| formula | symmetry | functional | result |
|---|---|---|---|
| F4MgTl2 | I4/mmm, tetragonal | r2SCAN+rVV10 | unit cell volume 222.6 Å³; number of atoms in the cell 14 |
| GaInN2 | P-3m1, trigonal | MACE-MPA-0+D3(BJ) (machine-learned potential) | unit cell volume 105.6 Å³; number of formula units Z 2 |
| CCoGaLa2 | P4/mmm, tetragonal | DFT (r2SCAN) | unit cell volume (5 atoms) 107.2 Å³ |
| O2PbSTi | P4/mmm, tetragonal | PET-OMat-S (machine-learned potential) | unit cell volume (Z = 1) 78.74 Å³ |